Calculated properties

## NaICl2 (No. 194)
r2SCAN+D3(BJ) results
cell volume: 247.7 Å³
number of atoms in the cell: 8
volume per atom: 30.96 Å³

## MnAuO3 (No. 11)
PBEsol results
remark: not the ground state
cell volume: 127.4 Å³
number of atoms in the cell: 10
volume per atom: 12.74 Å³

## KNbS2 (No. 194)
r2SCAN+rVV10 results
cell volume (Z = 2): 159.4 Å³

## TaNb2As5 (Cmc21)
PET-OMat-S (machine-learned potential) results
cell volume (32 atoms): 641.5 Å³
volume per atom: 20.05 Å³

## Cs2PbGe (No. 110)
r²SCAN results
cell volume: 2835 Å³
number of formula units Z: 16

## Mo3InTe3 (P63/m)
LDA results
cell volume: 333.4 Å³
number of formula units Z: 2

## In2GaP3 (Imm2)
PET-MAD-S 1.6 (machine-learned potential) results
cell volume (12 atoms): 285.3 Å³

## ZrHfGe2Si2 (No. 5)
MACE-MPA-0 (machine-learned potential) results
cell volume (12 atoms): 204.7 Å³

## TeO2 (No. 136)
r2SCAN+rVV10 results
cell volume: 86.16 Å³
number of formula units Z: 2

## BaUO2Br6 (No. 1)
r²SCAN results
cell volume (Z = 1): 335.2 Å³

## Hf9Zr4Fe23 (No. 12)
r²SCAN results
cell volume: 1076 Å³
number of atoms in the cell: 72

## Co5Pt (No. 65)
r²SCAN results
cell volume: 141.0 Å³
number of atoms in the cell: 12

## Y2Zn6Ge3 (No. 189)
r²SCAN results
cell volume (Z = 1): 195.8 Å³
volume per atom: 17.80 Å³

## Sc17Ir6AsO36 (No. 1)
r2SCANh results
cell volume (60 atoms): 701.4 Å³
volume per atom: 11.69 Å³

## TbCd3 (P63/mmc)
r²SCAN results
cell volume (Z = 2): 185.4 Å³
volume per atom: 23.17 Å³

## Cs2SnH6 (No. 164)
PBEsol results
cell volume: 154.0 Å³
number of formula units Z: 1